Simulation summary

* rhombohedral Ac1 Rb4 Te8 U3 [R-3m]: r²SCAN+rVV10 net magnetization 0.6 μB/atom
* tetragonal Ba4 O10 Pu3 [I4/mmm]: DFT (r2SCAN) net magnetization 0.0 μB/atom
* Na3LiCr2S6 [C2/m]: DFT (r2SCAN) net magnetization 0.3 μB/atom
* tetragonal Er1 Ir6 Zr1 [P4/mmm]: DFT (r2SCAN) (remark: 4f moments left out) net magnetization 0.0 μB/atom
* Na2Ca2NpO6 [C2/m]: r²SCAN+U net magnetization 0.1 μB/atom
* monoclinic Br6 Cs1 K1 V1 [Cm]: r²SCAN+U+rVV10 net magnetization 0.1 μB/atom
* orthorhombic Cr5 Ga1 Ir6 [Immm]: DFT (r2SCAN) net magnetization 0.0 μB/atom
* monoclinic Ag1 Br3 Mn1 [C2/m], (010)-oriented surface, 12.2 Å thin film: DFT (PBEsol) net magnetization 1.0 μB/atom
* trigonal F6 K1 Mo1 Sn1 [P3]: r²SCAN+U net magnetization 0.0 μB/atom
* monoclinic Gd1 O8 P2 V1 [C2]: r²SCAN+U net magnetization 0.0 μB/atom
* orthorhombic Al2 S4 Ti1 [Pnma]: HSE06+D3 net magnetization 0.0 μB/atom
* tetragonal Ba1 Ca1 Mn1 O4 [I4mm], ε = +1.5% along [001], all other strain components zero: r²SCAN+rVV10 net magnetization 0.0 μB/atom
* cubic Fe1 Ga3 Y1 [Pm-3m]: DFT (r2SCAN) net magnetization 0.0 μB/atom
* Ag16Zn8MoSi7O32 [P1]: r²SCANh net magnetization 0.0 μB/atom
* tetragonal Cu3 Fe1 Hf4 [P4/mmm]: PBEsol+SOC net magnetization 0.1 μB/atom
* rhombohedral F6 Ge1 Sn1 [R-3]: r²SCAN+rVV10 net magnetization 0.0 μB/atom